{"compound": "Ti3C2O2", "space_group": "R-3m", "method": "r2SCAN+rVV10", "unit cell volume (hexagonal axes, 21 atoms) [Å³]": 225.8}
{"compound": "tetragonal LaC2", "space_group": "No. 139", "method": "HSE", "conventional cell volume [Å³]": 101.6, "number of formula units Z": 2, "volume per atom [Å³]": 16.93}
{"compound": "In3GaSb2", "space_group": "No. 164", "method": "r²SCAN", "volume of the unit cell [Å³]": 156.9, "number of formula units Z": 1}
{"compound": "Zr2CoNiGeSb", "space_group": "No. 160", "method": "r²SCAN", "unit-cell volume (hexagonal axes, Z = 3) [Å³]": 319.5, "volume per atom [Å³]": 17.75}
{"compound": "Cs3AgSn4", "space_group": "No. 59", "method": "GGA-PBE", "volume of the conventional unit cell (16 atoms) [Å³]": 728.6}
{"compound": "Mg2GeSi2O8", "space_group": "No. 12", "method": "SevenNet-l3i5 (machine-learned potential)", "unit-cell volume [Å³]": 281.6, "number of formula units Z": 2}
{"compound": "TaC", "space_group": "No. 156", "method": "GGA-PBEsol", "volume of the unit cell [Å³]": 136.4, "number of formula units Z": 5, "volume per atom [Å³]": 13.64}
{"compound": "Nb5Au2", "space_group": "No. 139", "method": "PET-OMat-S (machine-learned potential)", "unit cell volume [Å³]": 254.1, "number of formula units Z": 2, "volume per atom [Å³]": 18.15}
{"compound": "spinel MnCr2S4", "space_group": "No. 227", "method": "r²SCAN", "remark": "not the ground state", "unit cell volume [Å³]": 1038, "number of formula units Z": 8}
{"compound": "W4Se2STe5", "space_group": "No. 8", "method": "r2SCAN+rVV10", "unit-cell volume [Å³]": 570.9, "number of formula units Z": 2}
{"compound": "Ag2ReO4", "space_group": "P3m1", "method": "r²SCAN", "cell volume V [Å³]": 255.5, "number of formula units Z": 2}
{"compound": "NbSe2", "space_group": "No. 194", "method": "HSE", "unit cell volume [Å³]": 154.3, "number of formula units Z": 2, "volume per atom [Å³]": 25.71}